DFT results

Formula, Symmetry, Theory, Remark, Total spin moment [μB per formula unit]
ZnMnSn, P4/nmm, TM, not the ground state, 3.12